Simulation summary

tetragonal AgMgCo2Hf8 in I4/mmm was studied in PBEsol+SOC (remark: another spin order may be lower), where its net moment per formula unit equals 0.93 μB.

Within N12, tetragonal Nb2NiO6 in P-421m (remark: another spin order may be lower) is found to have a net moment per formula unit of 2.00 μB.

Within r2SCAN+rVV10, KLi5Se3 in Imm2 is found to have a net moment per formula unit of 0.00 μB.

Li4NpO5 in I4/m was studied in DFT (PBEsol) (remark: other calculations of this phase find no net moment), where its net moment per formula unit equals 1.0 μB.